According to DFT (r2SCAN), Zn9Ni3Hf in C2/m has a width of hyperbolic range of 0.00 eV and a mean interband ε2 from 800 to 2500 nm of 56. According to DFT (r2SCAN), InIr3Mg2 in Cmmm has a width of hyperbolic range of 0.00 eV and a mean interband ε2 from 800 to 2500 nm of 11. At the DFT (r2SCAN) level, PdCa in Cmcm shows a width of hyperbolic range of 0.00 eV and a mean interband ε2 from 800 to 2500 nm of 32. According to DFT (r2SCAN), Ta6NbW in Cmmm has a width of hyperbolic range of 0.00 eV and a mean interband ε2 from 800 to 2500 nm of 12. According to DFT (r2SCAN), Al6InCu6 in Immm has a width of hyperbolic range of 0.00 eV and a mean interband ε2 from 800 to 2500 nm of 56. According to DFT (r2SCAN), Hg2Ho in P6/mmm has a width of hyperbolic range of 0.00 eV and a mean interband ε2 from 800 to 2500 nm of 20. At the DFT (r2SCAN) level, CrSi2-type Sn2Hf shows a width of hyperbolic range of 0.00 eV and a mean interband ε2 from 800 to 2500 nm of 30. According to DFT (r2SCAN), AlZn5Ca2 in Cmcm has a width of hyperbolic range of 0.00 eV and a mean interband ε2 from 800 to 2500 nm of 50. At the DFT (r2SCAN) level, Zn3LaCa in Cmcm shows a width of hyperbolic range of 0.00 eV and a mean interband ε2 from 800 to 2500 nm of 42. According to DFT (r2SCAN), IrV2C in R-3m has a width of hyperbolic range of 0.00 eV and a mean interband ε2 from 800 to 2500 nm of 48. At the DFT (r2SCAN) level, MoTa6 in C2/m shows a width of hyperbolic range of 0.00 eV and a mean interband ε2 from 800 to 2500 nm of 33. According to DFT (r2SCAN), Pd2RhMg8 in C2/m has a width of hyperbolic range of 0.00 eV and a mean interband ε2 from 800 to 2500 nm of 41.